DFT results

Formula, Space group, Functional, Result
BeCd3Se4, P-43m, MACE-MPA-0+D3(BJ) (machine-learned potential), unit cell volume 201.5 Å³; number of formula units Z 1
B2 TiRu, Pm-3m, AM05, unit cell volume (Z = 1) 28.13 Å³; volume per atom 14.07 Å³
VNiGeSi, Pmn2_1, PET-OMat-S (machine-learned potential), unit cell volume (Z = 2) 104.1 Å³; volume per atom 13.02 Å³
CoGe2, Cmce, HISS, unit cell volume (Z = 8) 325.2 Å³
Cu3Au3Ta2Te8, R3m, r2SCAN, "unit cell volume (hexagonal axes, 48 atoms) 1378 Å³"
BaCa2, P63/mmc, r2SCAN, unit cell volume 638.8 Å³; number of formula units Z 4; volume per atom 53.23 Å³
LiLuIn, P-62m, r2SCAN, unit cell volume (9 atoms) 202.9 Å³
Ga2Al2PSb3, Fmm2, MS1, unit cell volume (32 atoms) 860.1 Å³